Q: What does rVV10 give for CSe₂ [Pa3̄]?
A: The unit-cell volume is 347.3 Å³ and the number of formula units Z is 4.

Q: What does HSE06 give for L12 TiRh₃?
A: The unit-cell volume is 54.99 Å³ and the number of formula units Z is 1.

Q: What does PET-OMat-S (machine-learned potential) give for WVSi₄ [P4/nmm]?
A: The unit-cell volume (Z = 2) is 159.5 Å³.

Q: What does r2SCAN give for Al4NP2Sb [Pmm2]?
A: The unit-cell volume (Z = 1) is 152.7 Å³ and the volume per atom is 19.08 Å³.

Task: estimate the r²SCAN+rVV10 result for SnPtS4 [P-3m1].
Answer: unit-cell volume (6 atoms) 125.6 Å³

Task: estimate the r2SCAN result for LiBS2 [I-42d].
Answer: unit-cell volume 236.2 Å³ and number of formula units Z 4

Q: What does r2SCAN give for GdFe3B2 [P6/mmm]?
A: The unit-cell volume (Z = 1) is 69.66 Å³.

Q: What does LDA give for K₂RbBiI₆ [Fm3̄m]?
A: The unit-cell volume (40 atoms) is 1956 Å³ and the volume per atom is 48.91 Å³.